First-principles data

| formula | symmetry | theory | result |
|---|---|---|---|
| monoclinic Ag2 Ga3 La2 | C2/m, no. 12 | r2SCAN | volume of the conventional unit cell (14 atoms) 312.8 Å³ |
| AlSb | F-43m | PET-OMAD-S (machine-learned potential) | volume of the conventional unit cell 233.2 Å³; number of formula units Z 4; volume per atom 29.15 Å³ |
| Ba3SnP3 | Pnma | r²SCAN+rVV10 | volume of the conventional unit cell (28 atoms) 879.2 Å³ |
| orthorhombic O3 Ti1 Tl2 | Cmcm, no. 63 | PBE | volume of the conventional unit cell 503.8 Å³; number of formula units Z 4; volume per atom 20.99 Å³ |
| CuCNSe | P63mc | PBEsol | volume of the conventional unit cell (Z = 2) 152.8 Å³ |
| orthorhombic N1 Sb1 | Pca2$_{1}$, no. 29 | SCAN | volume of the conventional unit cell (Z = 4) 164.5 Å³ |
| tetragonal Nb1 Si2 Ta2 | P4/mbm, no. 127 | PET-OMAD-S (machine-learned potential) | volume of the conventional unit cell (Z = 2) 155.0 Å³ |
| orthorhombic Ni1 Ru2 Si6 | Immm, no. 71 | PBEsol | volume of the conventional unit cell (Z = 2) 251.4 Å³ |
| monoclinic Ba1 F1 Sb1 Te2 | P2$_{1}$/c, no. 14 | SevenNet-l3i5+D3(BJ) (machine-learned potential) | volume of the conventional unit cell (Z = 4) 599.1 Å³ |
| InHfZn | I4mm | PET-OMat-S (machine-learned potential) | volume of the conventional unit cell 119.4 Å³; number of formula units Z 2 |
| orthorhombic Al1 As1 P1 Sb1 | Pmm2, no. 25 | r2SCAN | volume of the conventional unit cell (Z = 2) 205.1 Å³ |
| monoclinic Cu2 Ga2 S1 Se4 Zn1 | Cm, no. 8 | LDA | volume of the conventional unit cell (Z = 2) 409.2 Å³; volume per atom 20.46 Å³ |